Computed values

At the DFT (r2SCAN) level, Hf2Ta3CuC4N2 in R-3m, No. 166 shows a cell volume V (hexagonal axes, Z = 3) of 431.3 Å³ and a volume per atom of 11.98 Å³.
At the DFT (PBEsol) level, Mo4Re in C2/m, No. 12 shows a cell volume V of 151.6 Å³ and a number of formula units Z of 2.
According to DFT (r2SCAN), Nb3RhCo4Ir4 in P2/m has a cell volume V of 162.2 Å³ and a number of atoms in the cell of 12.
At the HSE12 level, Sc3As2S in P-3m1 shows a cell volume V of 116.5 Å³, a number of formula units Z of 1 and a volume per atom of 19.41 Å³.
At the DFT (r2SCAN) level, Zr2V3Ru in P6_3/mmc, No. 194 shows a cell volume V of 197.6 Å³, a number of atoms in the cell of 12 and a volume per atom of 16.47 Å³.
According to DFT (r2SCAN), Ba2MgAlSi2 in Ibam has a cell volume V of 649.2 Å³ and a number of atoms in the cell of 24.
At the DFT (r2SCAN) level, CsSnAsF6 in R3m shows a cell volume V (hexagonal axes, 27 atoms) of 640.2 Å³.
At the PET-OMAD-S (machine-learned potential) level, rock-salt MgSe shows a cell volume V (Z = 4) of 161.6 Å³.